Computed values

CsRbTc2Cl6 (space group Fm-3m)
functional: HSE
computed energy gap: 2.98 eV

ZnTe with As impurities at 10^17.5 cm⁻³, grown at 920 °C under conditions corresponding to 0.38 on a scale from anion-poor (0) to anion-rich (1)
functional: HSE (33% exact exchange) defect energies in mass action
remark: in holes, at the solubility limit
log₁₀ of the upper limit on doping in cm⁻³: 19.42